DFT results

USr2K2O6 (No. 12) by DFT (r2SCAN) → formation energy relative to the convex hull 28 meV per atom, cohesive energy per atom 5.42 eV/atom, ρ 4.63 g/cm³, SOC-corrected formation energy -2.914 eV/atom
AcTlOBr2 (No. 129) by r²SCAN+rVV10 → formation energy relative to the convex hull 96 meV per atom, cohesive energy per atom 4.70 eV/atom, ρ 6.45 g/cm³, SOC-corrected formation energy -2.261 eV/atom
Cs2P2Se6 (No. 71) by r²SCAN+rVV10 → formation energy relative to the convex hull 0.0 meV per atom, cohesive energy per atom 3.16 eV/atom, ρ 4.13 g/cm³
C12H24N10O8Zn (P-1) by r²SCAN+rVV10 → formation energy relative to the convex hull 182 meV per atom, cohesive energy per atom 4.44 eV/atom, ρ 1.69 g/cm³
Au3KCs2As2 (No. 166) by r²SCAN+rVV10 → formation energy relative to the convex hull 61 meV per atom, cohesive energy per atom 3.03 eV/atom, ρ 6.88 g/cm³, SOC-corrected formation energy -0.514 eV/atom
buetschliite-type K2MnSe2O6 by r²SCAN+U → formation energy relative to the convex hull 0.0 meV per atom, ρ 3.78 g/cm³
CdSrCl4 (No. 88) by r²SCAN+rVV10 → formation energy relative to the convex hull 22 meV per atom, cohesive energy per atom 3.58 eV/atom, ρ 3.55 g/cm³
Ag2RbPSe2S2 (No. 5) by r²SCAN+rVV10 → formation energy relative to the convex hull 8 meV per atom, cohesive energy per atom 3.31 eV/atom, ρ 4.77 g/cm³
Sr4CoRe2O12 (R-3m) by r²SCAN+U → formation energy relative to the convex hull 0.0 meV per atom, ρ 6.80 g/cm³, SOC-corrected formation energy -2.547 eV/atom
Rb2PuP2O8 (No. 147) by r²SCAN+U → formation energy relative to the convex hull 0.0 meV per atom, ρ 4.20 g/cm³
CaAlIO6 (P-31c) by DFT (r2SCAN) → formation energy relative to the convex hull 0.0 meV per atom, cohesive energy per atom 4.62 eV/atom, ρ 4.39 g/cm³, SOC-corrected formation energy -1.947 eV/atom
Ra3ZnNb2O9 (P-3m1) by DFT (r2SCAN) → formation energy relative to the convex hull 0.0 meV per atom, cohesive energy per atom 5.87 eV/atom, ρ 8.30 g/cm³, SOC-corrected formation energy -2.919 eV/atom